Calculated properties

tetragonal Cu$_2$V$_3$ (I4/mmm, tetragonal) by r²SCAN => volume of the conventional unit cell 125.4 Å³, number of atoms in the cell 10, volume per atom 12.54 Å³
B2 RhSc by r²SCAN => volume of the conventional unit cell 33.10 Å³, number of formula units Z 1
tetragonal Ga$_3$NiCa (I4mm, tetragonal) by r²SCAN => volume of the conventional unit cell 179.0 Å³, number of formula units Z 2, volume per atom 17.90 Å³
tetragonal FeBa$_2$SbO$_6$ (P4/mmm, tetragonal) by r²SCAN => volume of the conventional unit cell 133.9 Å³, number of formula units Z 1
hexagonal Zr$_2$Cu$_3$LiO$_6$ (P6$_3$/mcm, hexagonal) by r²SCAN => volume of the conventional unit cell (Z = 2) 312.2 Å³
tetragonal Tl$_2$ZnTi$_5$ (I4/mmm, tetragonal) by r²SCAN => volume of the conventional unit cell (16 atoms) 288.5 Å³
SiSbTe3 (R-3, No. 148) by optPBE-vdW => volume of the conventional unit cell (hexagonal axes) 1023 Å³, number of formula units Z 6
rhombohedral sodium lanthanum oxide (R-3m, rhombohedral) by PBE+D3(BJ) => volume of the conventional unit cell (hexagonal axes, Z = 3) 192.2 Å³
hexagonal cobalt(II) telluride (P6$_3$/mmc, hexagonal) by PBE => volume of the conventional unit cell (Z = 2) 71.05 Å³
tetragonal GaCr$_3$ (P4/mmm, tetragonal) by r²SCAN => volume of the conventional unit cell (4 atoms) 54.32 Å³
orthorhombic Al$_2$CuNi (Imm2, orthorhombic) by MS-PBEl => volume of the conventional unit cell (Z = 2) 102.8 Å³
orthorhombic Al$_9$Nb$_2$Ti (Fmmm, orthorhombic) by r2SCAN+SOC => volume of the conventional unit cell (48 atoms) 755.3 Å³, volume per atom 15.74 Å³
tetragonal Al$_3$AuSr (I4mm, tetragonal) by r²SCAN => volume of the conventional unit cell 213.8 Å³, number of atoms in the cell 10, volume per atom 21.38 Å³
orthorhombic nickel monophosphide (Pbca, orthorhombic) by r2SCAN+rVV10 => volume of the conventional unit cell (16 atoms) 198.2 Å³
monoclinic Ti$_2$HfN$_3$ (C2/c, monoclinic) by LDA => volume of the conventional unit cell (Z = 4) 237.6 Å³
ZnCN2 (R-3m) by PET-OMat-S (machine-learned potential) => volume of the conventional unit cell (hexagonal axes) 132.4 Å³, number of formula units Z 3
triclinic VCr$_2$O$_7$ (P-1, triclinic) by r2SCAN+U => volume of the conventional unit cell 267.2 Å³, number of atoms in the cell 20
tetragonal Zn$_2$Zr$_7$HfMg$_2$ (I4mm, tetragonal) by rVV10 => volume of the conventional unit cell 526.7 Å³, number of formula units Z 2
olivine-type FeCaSiO$_4$ by r2SCAN+U => volume of the conventional unit cell 349.7 Å³, number of atoms in the cell 28
rock-salt indium nitride by PET-OMAD-S (machine-learned potential) => volume of the conventional unit cell (8 atoms) 100.6 Å³, volume per atom 12.58 Å³
Ta5Nb (R-3m) by HISS => volume of the conventional unit cell (hexagonal axes) 331.9 Å³, number of formula units Z 3, volume per atom 18.44 Å³
tetragonal InZn$_7$Ba$_2$ (P-4m2, tetragonal) by r²SCAN => volume of the conventional unit cell (10 atoms) 228.5 Å³
TlMnTeO6 (P312, No. 149) by r²SCAN => volume of the conventional unit cell 116.9 Å³, number of formula units Z 1
tetragonal TcNb$_2$ (I4/mmm, tetragonal) by r²SCAN => volume of the conventional unit cell (Z = 2) 100.2 Å³, volume per atom 16.70 Å³
orthorhombic In$_5$Ag$_8$Ni (Amm2, orthorhombic) by PBEsol => volume of the conventional unit cell 504.2 Å³, number of formula units Z 2
trigonal Cu$_8$Ni$_3$Co (P-3m1, trigonal) by EAM (force field) => volume of the conventional unit cell (Z = 1) 138.4 Å³, volume per atom 11.54 Å³
tetragonal Rh$_2$FeTi$_3$ (P4/mmm, tetragonal) by PET-OMat-S (machine-learned potential) => volume of the conventional unit cell (Z = 1) 85.78 Å³
orthorhombic yttrium orthoaluminate by HSE06 => volume of the conventional unit cell 202.6 Å³, number of atoms in the cell 20, volume per atom 10.13 Å³
rhombohedral SnRh$_3$Sr$_2$ (R-3m, rhombohedral) by r²SCAN => volume of the conventional unit cell (hexagonal axes) 370.6 Å³, number of atoms in the cell 18
orthorhombic BaSi$_6$ (Cmcm, orthorhombic) by r²SCAN => volume of the conventional unit cell (28 atoms) 561.4 Å³
trigonal Sn$_2$Sr (P-3m1, trigonal) by HSE06 => volume of the conventional unit cell (Z = 1) 99.37 Å³
rhombohedral HfCaN$_2$ (R-3m, rhombohedral) by LDA => volume of the conventional unit cell (hexagonal axes) 149.2 Å³, number of atoms in the cell 12, volume per atom 12.43 Å³